Calculated properties

Q: What does EV93 give for MgTiO3 [Cmcm]?
A: The conduction-band effective mass is 1.27 m0.

Q: What does HLE16 give for BaBiCuSe3 [Cmcm] (on the lattice of BaBiCuTe3) (remark: doubtful)?
A: The conduction-band effective mass is 0.35 m0.

Q: What does PBEsol+D3 give for HZn2PSe5 [P-1] (remark: doubtful)?
A: The conduction-band effective mass is 1.21 m0.

Q: What does r²SCAN+U give for MoP2O7 [C2/c, no. 15]?
A: The conduction-band effective mass is 12.00 m0.

Q: What does DFT (r2SCAN) give for B2Al2PSb2As [C2, no. 5]?
A: The conduction-band effective mass is 0.22 m0.

Q: What does r²SCAN+rVV10 give for Ba2MgAs2 [P21/c, no. 14]?
A: The conduction-band effective mass is 1.10 m0.

Task: estimate the DFT (LDA) result for GeH2F2 [C2/m] (remark: doubtful: it relaxed to a cell whose proportions differ from the given one's by over 8%).
Answer: conduction-band effective mass 0.82 m0

Q: What does r²SCAN+rVV10 give for Na3NdAc2Se6 [C2/m, no. 12]?
A: The conduction-band effective mass is 0.54 m0.

Task: estimate the DFT (r2SCAN) result for EuThF6 [Cmme, no. 67].
Answer: conduction-band effective mass 16.00 m0

Q: What does r²SCAN+U give for FrCr(SeO4)2 [R-3, no. 148]?
A: The conduction-band effective mass is 11.00 m0.

Task: estimate the r²SCAN+D3(BJ)-ATM result for InGa2B2As5 [Imm2, no. 44].
Answer: conduction-band effective mass 0.22 m0

Task: estimate the DFT (PBEsol) result for Cs3TlCl4 [I4/mmm].
Answer: conduction-band effective mass 0.75 m0

Task: estimate the r²SCAN+rVV10 result for Cr2S2ICl [Pmm2, no. 25].
Answer: conduction-band effective mass 0.65 m0

Q: What does DFT (r2SCAN) give for CsTlSnO3 [C2/c]?
A: The conduction-band effective mass is 0.74 m0.

Q: What does LAK give for CO2 [Pa-3] (at 3 GPa)?
A: The conduction-band effective mass is 0.68 m0.

Task: estimate the r²SCAN+rVV10 result for Sr3PbCl8 [I4/mmm, no. 139].
Answer: conduction-band effective mass 1.10 m0

Task: estimate the DFT (r2SCAN) result for K2BiHgO4 [C2, no. 5].
Answer: conduction-band effective mass 1.10 m0

Task: estimate the DFT (r2SCAN) result for NaCl-type SrO ((110) plane strained biaxially by +3%, remaining dimensions unchanged).
Answer: conduction-band effective mass 0.53 m0
Experimentally, unstrained SrO (Fm-3m) has an electron mass of 0.77 m_e (polaron, Hall mobility).

Task: estimate the DFT (r2SCAN) result for Na2YRhO4 [P2/m, no. 10].
Answer: conduction-band effective mass 1.10 m0

Task: estimate the DFT (r2SCAN) result for Ra2CeAg5S6 [C2/m, no. 12].
Answer: conduction-band effective mass 1.50 m0

Task: estimate the DFT (r2SCAN) result for CdNiIO6 [P-31c, no. 163].
Answer: conduction-band effective mass 7.70 m0

Q: What does DFT (PBEsol) give for Ba4As9P3 [P1]?
A: The conduction-band effective mass is 0.60 m0.

Q: What does DFT (r2SCAN) give for Ga4CO4 [Cmc21, no. 36]?
A: The conduction-band effective mass is 0.30 m0.

Q: What does DFT (PBEsol) give for ordered Hf0.75Ti0.25O2 [P-4m2, no. 115] (using the Hf3ZrO8 cell parameters)?
A: The conduction-band effective mass is 1.25 m0.